Simulation summary

DFT-r2SCAN predicts that MoNiPd (space group Pmmn) has a unit-cell volume of 161.5 Å³ and a number of atoms in the cell of 12.
DFT-r2SCAN gives ilmenite-type MgTiO3 a conventional cell volume (hexagonal axes) of 306.9 Å³ and a number of formula units Z of 6.
r²SCAN+SOC gives Rh2In2Sn (space group P-3m1) a unit-cell volume of 95.54 Å³, a number of atoms in the cell of 5 and a volume per atom of 19.11 Å³.
DFT (LDA) gives As2SSe2 (space group R-3m) a conventional cell volume (hexagonal axes, Z = 3) of 311.3 Å³.
DFT (LDA) predicts that 4H-Au has a unit cell volume (4 atoms) of 66.62 Å³.
DFT-r2SCAN gives Cd2PaVO6 (space group R3) a conventional cell volume (hexagonal axes) of 389.4 Å³ and a number of atoms in the cell of 30.
DFT-r2SCAN predicts that Au3Pd7 (space group C2/m) has a cell volume of 313.4 Å³ and a number of formula units Z of 2.
DFT-PBEsol predicts that SrBi2HfS4O2 (space group P1) has a unit cell volume (10 atoms) of 231.4 Å³.